First-principles data

- AgVOSe (space group Pmm2, orthorhombic): HSEsol (remark: another spin order may be lower) total spin moment 1.99 μB/formula unit
- NdTaSbO (space group P4/nmm, tetragonal): TM (remark: another spin order may be lower) total spin moment 2.89 μB/formula unit